compound	symmetry	method	result
tetragonal Ca-Ni-Pb compound CaNi2Pb	#99	r²SCAN	volume of the conventional unit cell (12 atoms) 238.7 Å³
HfZrTiS2Se4	P-1	rVV10	volume of the conventional unit cell 429.9 Å³; number of formula units Z 2